## VNi6Si (P4/mmm)
DFT (r2SCAN) results
elastic constant (C11): 343 GPa
elastic constant (C12): 184 GPa
elastic constant (C13): 189 GPa
elastic constant (C33): 330 GPa
elastic constant (C44): 146 GPa
elastic constant (C66): 146 GPa